Computed values

r2SCAN+rVV10 predicts that HfAg3Te4 (No. 215) has a permittivity at 633 nm (ε1) of 6.0 and a permittivity at 633 nm (ε2) of 0.36.
DFT (r2SCAN) gives NiLa2 (No. 189) a permittivity at 633 nm (ε1) of -0.07 and a permittivity at 633 nm (ε2) of 23.
DFT (r2SCAN) predicts that NiTi2Hf (No. 123) has a permittivity at 633 nm (ε1) of -7.8 and a permittivity at 633 nm (ε2) of 21.
DFT (r2SCAN) predicts that W3V5 (No. 65) has a permittivity at 633 nm (ε1) of -0.14 and a permittivity at 633 nm (ε2) of 25.
DFT (r2SCAN) predicts that Hf2VPt (P4/mmm) has a permittivity at 633 nm (ε1) of 2.8 and a permittivity at 633 nm (ε2) of 22.
DFT (r2SCAN) predicts that ordered Ba1.5Sr1.5Pd2 (No. 38) has a permittivity at 633 nm (ε1) of 1.8 and a permittivity at 633 nm (ε2) of 14.
DFT (r2SCAN) predicts that Sn2Au2Sr (No. 12) has a permittivity at 633 nm (ε1) of -2.2 and a permittivity at 633 nm (ε2) of 15.
DFT (r2SCAN) predicts that Pt2RhMgB (No. 123) has a permittivity at 633 nm (ε1) of 1.6 and a permittivity at 633 nm (ε2) of 30.
DFT (r2SCAN) predicts that GaAu2Y (No. 194) has a permittivity at 633 nm (ε1) of -2.3 and a permittivity at 633 nm (ε2) of 9.9.
DFT (r2SCAN) gives Rh3Hf2Ca (No. 123) a permittivity at 633 nm (ε1) of -3.3 and a permittivity at 633 nm (ε2) of 10.
DFT (r2SCAN) predicts that SrCu2GaSi (Imm2) has a permittivity at 633 nm (ε1) of 4.2 and a permittivity at 633 nm (ε2) of 16.
DFT (r2SCAN) predicts that In2RuHf6 (No. 189) has a permittivity at 633 nm (ε1) of 2.9 and a permittivity at 633 nm (ε2) of 17.